First-principles data

* Ti4V7Al in #164: DFT-r2SCAN magnetic moment per formula unit 0.35 μB
* CaLaIrSn in #62: DFT-r2SCAN (remark: the magnetic order is undecided) magnetic moment per formula unit 0.82 μB
* HfTiC in C2/m: DFT-PBEsol magnetic moment per formula unit 0.00 μB
* Ac8Sn4O3 in #99: r2SCAN+rVV10 magnetic moment per formula unit 0.00 μB
* La6MnZnN2 in #139: TM (remark: another spin order may be lower) magnetic moment per formula unit 3.72 μB
* CsCeNb2O7 in #123: r2SCAN+U magnetic moment per formula unit 0.00 μB
* Ga2S3 in #166: r2SCAN+rVV10 magnetic moment per formula unit 0.00 μB
* Na2Au2Sn in #166: DFT-r2SCAN magnetic moment per formula unit 0.00 μB
* YFeF6 in #12: DFT (LDA) (remark: other calculations of this phase find no net moment) magnetic moment per formula unit 5.00 μB
* Co3AlFe2 in #164: WC magnetic moment per formula unit 9.76 μB
* MnSi2 in #139: DFT-HSE06 (remark: other calculations of this phase find no net moment) magnetic moment per formula unit 0.99 μB
* RbNaIrO4 in C2/c: r2SCAN+rVV10 magnetic moment per formula unit 0.00 μB